formula & space group & case & method & remark & result \\
\hline
Ta3HfV2C6 & P4mm & - & DFT-HSE06 & - & density of states within about 0.4 eV of the Fermi level 0.345 states/eV per atom \\
HfFeS2 & P-31m & - & DFT-HSE06 & not the ground state & density of states within about 0.4 eV of the Fermi level 0.280 states/eV per atom; spin polarisation near the Fermi level -44.48 %; largest spin moment on one atom 2.971 μB \\
Rh-Al compound Rh3Al & P4/mbm & cell parameters taken from Pd3Al & WC & - & density of states within about 0.4 eV of the Fermi level 0.982 states/eV per atom \\
9R-barium ruthenate & - & - & DFT-r2SCAN & - & density of states within about 0.4 eV of the Fermi level 0.590 states/eV per atom \\
La-Y-Ag-Cu compound LaYAgCu & P4mm & Zn_{Cu}, site fraction 1/8 & DFT-r2SCAN & - & density of states within about 0.4 eV of the Fermi level 0.826 states/eV per atom \\
1T-SiTe2 & P-3m1 & - & rVV10 & doubtful & density of states within about 0.4 eV of the Fermi level 0.525 states/eV per atom \\
CaCrNiAs2 (calcium chromium nickel arsenide) & I-4m2 & W_{Cr}, site fraction 1/5 & WC & - & density of states within about 0.4 eV of the Fermi level 0.535 states/eV per atom; spin polarisation near the Fermi level 38.44 %; net spin moment of the cell 9.807 μB; largest spin moment on one atom 2.728 μB \\
BaCaPd10 & Pmmm & neutral Pd vacancy (site 3 of 5), 24-atom cell & DFT-r2SCAN & - & density of states within about 0.4 eV of the Fermi level 0.842 states/eV per atom \\
Zr2TaSiC4 & P3m1 & - & DFT-r2SCAN & - & density of states within about 0.4 eV of the Fermi level 0.306 states/eV per atom \\
Nb2Ru & C2/m & - & AM05 & - & density of states within about 0.4 eV of the Fermi level 0.881 states/eV per atom \\
Nb-Co compound NbCo7 & Fm-3m & - & DFT (LDA) & - & density of states within about 0.4 eV of the Fermi level 1.438 states/eV per atom; spin polarisation near the Fermi level -20.47 %; largest spin moment on one atom 1.420 μB \\
Pt-Ag compound Pt2Ag & Cmmm & - & DFT (LDA) & - & density of states within about 0.4 eV of the Fermi level 0.998 states/eV per atom \\
V-Ir-Rh compound VIrRh2 & P4/mmm & - & DFT-PBEsol & - & density of states within about 0.4 eV of the Fermi level 0.693 states/eV per atom \\
Cu2Sb-type manganese aluminum germanide & - & Sn_{Ge}, with 25% tin & DFT (LDA) & - & density of states within about 0.4 eV of the Fermi level 0.603 states/eV per atom; spin polarisation near the Fermi level -24.29 %; net spin moment of the cell 7.583 μB; largest spin moment on one atom 2.077 μB \\
Sc-Ru-Co-Ga compound Sc3RuCoGa4 & P3 & - & BEEF-vdW & - & density of states within about 0.4 eV of the Fermi level 0.571 states/eV per atom \\
Pt5Se8Te2 & P3m1 & P_{Se} (site 2 of 8), site fraction 1/32 & HSE06+D3(BJ) & - & density of states within about 0.4 eV of the Fermi level 0.176 states/eV per atom \\